DFT results

monoclinic C14H8S4 [Cc] | r²SCAN+rVV10 | electron DOS mass mde 10 mₑ | effective density of states in the conduction band at 300 K 8.1e+20 per cm³ | splitting between the lowest and second-lowest conduction bands 0.00 eV | mh 10 mₑ | valence band DOS mass 11 mₑ | Nv at 300 K 9.3e+20 per cm³
monoclinic Ga2AlN3 [Cm], Cm atomic arrangement with 39% mixed pairs | r²SCAN+rVV10 (remark: doubtful: it includes the strain energy of another functional's geometry) | formation energy from the elements -1.07 eV per atom
In4Te2SeS [R3m], +2.25% biaxial strain in the (0001) plane | LDA | energy relative to the unstrained structure 5.894 meV per atom | mean biaxial stress (tension positive) 1.331 GPa
NaRu(CO3)2 [R-3] | HSE06 | theoretical minimum vertical gap between the valence and conduction bands 2.55 eV
monoclinic Ba3CuRu2O9 [C2/m] | r²SCAN+U | maximum spin moment within an atomic sphere 1.38 μ_B
orthorhombic TaCo3 [Pmmn] | EAM (force field) | compression modulus 226 GPa
orthorhombic V3Au [Cmmm] | r2SCAN | N(EF) including spin-orbit coupling 0.67 per eV per atom
tetragonal AlMn [P4/mmm] | PBEsol (remark: not the ground state) | V/N 12.4 Å³ per atom